First-principles data

We ran PBE0 on the H-F pair (H_i–F_O) in wurtzite zinc monoxide (remark: F_O–H_i(+2) is lower with its parts further apart) and found that its association energy (F_O^+1 + H_i^+1 ⇌ (F_O-H_i)^+2, positive = bound) is -0.51 eV.
We ran HSE06 on the Y-Mg pair (Y_Hf–Mg_Hf) in hafnium zirconate (Pc, no. 7) (alloy with ordered site occupancy) (remark: the host may rearrange around Mg_Hf–Y_Hf(+1); Mg_Hf–Y_Hf can rearrange into a lower defect; the host may rearrange around Mg_Hf(+1); a lower state of Mg_Hf(+1) may be missing; the host may rearrange around Y_Hf(+1)) and found that its association energy (Fermi level at the host's own trapped hole's level, positive = bound) is 0.95 eV.
When the Y-Ti pair (Y_Hf–Ti_Hf) in m-hafnium(IV) oxide is calculated with PBE0, the association energy (Ti_Hf^0 + Y_Hf^0 ⇌ (Ti_Hf-Y_Hf)^0, positive = bound) is 0.38 eV, the association energy (Ti_Hf^0 + Y_Hf^-1 ⇌ (Ti_Hf-Y_Hf)^-1, positive = bound) is 0.19 eV, the association energy (Ti_Hf^-1 + Y_Hf^-1 ⇌ (Ti_Hf-Y_Hf)^-2, positive = bound) is -0.14 eV and the association energy (Ti_Hf^-2 + Y_Hf^-1 ⇌ (Ti_Hf-Y_Hf)^-3, positive = bound) is -0.37 eV.
When the vacancy-O pair (V_Ca–O_F) in calcium difluoride (Fm-3m, no. 225) is calculated with HSE06 (remark: O_F–v_Ca(+1) can rearrange into a lower defect; the host may rearrange around O_F–v_Ca(+1); O_F–v_Ca can rearrange into a lower defect; the host may rearrange around O_F(+1); the host may rearrange around v_Ca(0)), the association energy (O_F^+1 + V_Ca^0 ⇌ (O_F-V_Ca)^+1, positive = bound) is 3.02 eV.